Simulation summary

C8H [P-3m1] | r²SCAN+rVV10 | unit cell volume (18 atoms): 104.4 Å³
Cr4Cu2CN [Pmm2] | PBEsol | unit cell volume (Z = 1): 81.15 Å³ | volume per atom: 10.14 Å³
MgZn4CdHg4Se4Te6 [P1] | PBEsol | unit cell volume: 584.8 Å³ | number of formula units Z: 1
Ga15Mo8SbO48 [Fmm2] | r²SCANh | unit cell volume: 2966 Å³ | number of formula units Z: 4
TaGe2 [P4/nmm] | PET-OMAD-S (machine-learned potential) | unit cell volume: 99.76 Å³ | number of formula units Z: 2 | volume per atom: 16.63 Å³
Bi2AlFeO6 [R3] | SevenNet-l3i5 (machine-learned potential) | unit cell volume (hexagonal axes, Z = 3): 363.6 Å³ | volume per atom: 12.12 Å³
LiLaHfTiO6 [F-43m] | MACE-MPA-0 (machine-learned potential) | unit cell volume: 508.7 Å³ | number of atoms in the cell: 40
SeCl4 [Fd-3m] | r²SCAN+rVV10 | unit cell volume (Z = 8): 1160 Å³
Sr2LaTaO6 [R-3] | HSE06 | unit cell volume (hexagonal axes): 456.1 Å³ | number of formula units Z: 3
Hf3Ta2WN6 [P3m1] | PBEsol | unit cell volume: 129.2 Å³ | number of atoms in the cell: 12
FePd8 [I4/mmm] | PBEsol | unit cell volume (Z = 2): 257.4 Å³
VZn8 [I4/mmm] | HISS | unit cell volume (Z = 2): 264.5 Å³